Calculated properties

Calculations on H5 Mg1 Rb3 (No. 140) with r2SCAN yield a cell volume V (Z = 4) of 765.0 Å³.

With r2SCAN, we obtain for Cr4 Mg1 Pd5 Pt2 (No. 123) a volume of the conventional unit cell of 176.2 Å³, a number of atoms in the cell of 12 and a volume per atom of 14.68 Å³.

Calculations on Hg1 Te1 (No. 216) with MACE-MPA-0 (machine-learned potential) yield a volume of the unit cell of 296.5 Å³ and a number of atoms in the cell of 8.

Calculations on ordered Ba$_{0.5}$Sr$_{0.5}$TiO$_{3}$ (No. 38) with MACE-MPA-0 (machine-learned potential) yield a cell volume (20 atoms) of 257.6 Å³ and a volume per atom of 12.88 Å³.

With r2SCAN+U, we obtain for popovite (Cu$_{5}$O$_{2}$(AsO$_{4}$)$_{2}$) a conventional cell volume of 203.1 Å³ and a number of formula units Z of 1.

With r2SCAN, we obtain for V32N3 (P2/m) a unit cell volume of 440.6 Å³ and a number of formula units Z of 1.

Calculations on Al1 Li1 Pd1 Ti1 (No. 216) with r2SCAN yield a conventional cell volume (16 atoms) of 229.8 Å³ and a volume per atom of 14.36 Å³.

Calculations on Mg1 Se4 Zn3 (No. 9) with BLYP+U+D4 yield a cell volume V of 763.6 Å³ and a number of formula units Z of 4.

Calculations on GaSb2P3 (I-4m2) with PBE yield a unit cell volume (Z = 2) of 311.1 Å³.

Calculations on Cd1 O3 Sr2 (No. 12) with MACE-MPA-0 (machine-learned potential) yield a conventional cell volume (24 atoms) of 387.4 Å³ and a volume per atom of 16.14 Å³.

Calculations on gamma-Ag$_{3}$SI with r2SCAN+rVV10 yield a unit cell volume (hexagonal axes) of 344.8 Å³ and a number of atoms in the cell of 15.

With PBEsol, we obtain for Li4Zn4Sb3P (P-43m) a conventional cell volume of 232.7 Å³, a number of atoms in the cell of 12 and a volume per atom of 19.40 Å³.

With PBEsol, we obtain for ordered In$_{0.4}$Al$_{0.6}$P$_{0.6}$As$_{0.4}$ (No. 160) a unit-cell volume (hexagonal axes, 30 atoms) of 699.2 Å³ and a volume per atom of 23.31 Å³.

Calculations on ordered Mg$_{0.5}$Hg$_{0.25}$Zn$_{0.25}$Se (No. 121) with r2SCAN+rVV10 yield a cell volume of 411.7 Å³ and a number of atoms in the cell of 16.

Calculations on WRh2Co (Ama2) with HSE06 (remark: doubtful) yield a unit cell volume of 215.2 Å³ and a number of atoms in the cell of 16.

Calculations on Ag1 Cl4 Cu2 Rb1 (No. 23) with r2SCAN+rVV10 yield a unit cell volume (Z = 2) of 398.9 Å³.

With AM05, we obtain for C1 Hf1 N1 Zr1 (No. 123) a conventional cell volume of 47.91 Å³ and a number of atoms in the cell of 4.

With r2SCAN, we obtain for N1 Na1 Se1 Ti1 (No. 59) a unit-cell volume (Z = 2) of 130.1 Å³.

With PET-OMat-S (machine-learned potential), we obtain for C3 N1 Zr4 (No. 221) a unit cell volume (Z = 1) of 102.6 Å³ and a volume per atom of 12.82 Å³.

With r2SCAN+rVV10, we obtain for Cs2 Hf1 O1 Se2 (No. 63) a cell volume (Z = 4) of 776.2 Å³.

Calculations on P2 S4 Sc5 (No. 12) with r2SCAN yield a volume of the conventional unit cell of 433.4 Å³ and a number of atoms in the cell of 22.

Calculations on HfTiSe4 (P-3m1) with PBE+D3(BJ) yield a volume of the unit cell (6 atoms) of 134.3 Å³ and a volume per atom of 22.38 Å³.

Calculations on ordered Zn$_{0.875}$Cd$_{0.125}$S$_{0.25}$Se$_{0.25}$Te$_{0.5}$ (No. 6) with PET-OMat-S (machine-learned potential) yield a unit-cell volume of 422.9 Å³, a number of atoms in the cell of 16 and a volume per atom of 26.43 Å³.

With PBEsol, we obtain for Ga2 In5 Sb7 (No. 160) a unit cell volume (hexagonal axes) of 1382 Å³ and a number of formula units Z of 3.

Calculations on YCuMg5 (P4/mmm) with r2SCAN yield a volume of the unit cell of 160.1 Å³ and a number of formula units Z of 1.

Calculations on CsInSe2 (C2/c) with r2SCAN+rVV10 yield a cell volume (16 atoms) of 582.2 Å³ and a volume per atom of 36.39 Å³.

Calculations on Ge3 Ni1 Pt2 Zr3 (No. 156) with HSE06 yield a volume of the unit cell (9 atoms) of 166.7 Å³.

With r2SCAN, we obtain for Al3 Sc1 (No. 139) a volume of the unit cell (Z = 4) of 277.3 Å³ and a volume per atom of 17.33 Å³.

With optPBE-vdW, we obtain for MgCdSe2 (Pc) a unit cell volume (8 atoms) of 218.1 Å³ and a volume per atom of 27.26 Å³.

Calculations on Se1 Sn3 Te2 (No. 164) with vdW-DF-C09 yield a unit cell volume (Z = 1) of 182.3 Å³.

Calculations on Al1 Ge2 Sb1 (No. 122) with HSE06 yield a volume of the unit cell (16 atoms) of 423.4 Å³.

With PW91, we obtain for Cu9 Pt2 Rh1 (No. 123) a unit cell volume of 153.3 Å³ and a number of formula units Z of 1.